DFT results

PBEsol+DMFT gives V2Cu3Ni3 (space group Pmmm) a max. long-lived d moment (PM state) of 2.057 μB and a largest instantaneous d-shell moment m_inst of 2.636 μB.